DFT results

Calculations on hcp Pd (P6₃/mmc) with TPSS yield a density of states within about 0.2 eV of the Fermi level of 2.291 states/eV per atom and a mean Fermi velocity of 2.496 10⁵ m/s.
With DFT-PBEsol, we obtain for 3C-SiC (shear strain of +5.4% between the [001] and [110] directions) a lowest optical phonon at the zone centre (negative if imaginary) of 755.2 cm⁻¹.